Calculated properties

rhombohedral bismuth was studied in r2SCAN+rVV10, quasi-harmonic to first order, where its average linear thermal expansion coefficient from 300 to 1000 K calculated with r2SCAN equals 12.4 10⁻⁶/K, its thermal pressure coefficient αK_T at 300 K calculated with r²SCAN equals 1.14 MPa/K, its mode-averaged Grüneisen parameter at 300 K calculated with the r²SCAN functional equals 0.98 and its r²SCAN orientation-averaged coefficient of linear thermal expansion at 300 K equals 12.4 10⁻⁶/K. In experiments on it, the Grüneisen parameter is 1.12 (from cV/beta extrapolated to 0 K) and the linear thermal expansion coefficient is 13.4 10⁻⁶/K (298 K).
Within r2SCAN+rVV10, quasi-harmonic to first order, wurtzite magnesium telluride (P63mc, No. 186) is found to have an average linear thermal expansion coefficient from 300 to 1000 K calculated with r2SCAN of 5.8 10⁻⁶/K, a thermal pressure coefficient αK_T at 300 K calculated with r²SCAN of 0.59 MPa/K, a mode-averaged Grüneisen parameter at 300 K calculated with the r²SCAN functional of 0.50 and a r²SCAN orientation-averaged coefficient of linear thermal expansion at 300 K of 5.1 10⁻⁶/K.